First-principles data

1. Tl3ZrSb3S8 (space group R-3m): r2SCAN+rVV10 calculated direct band gap with SOC 0.51 eV
2. orthorhombic AuRbO2 (space group Cmcm): r2SCAN meta-GGA calculated direct band gap with SOC 2.36 eV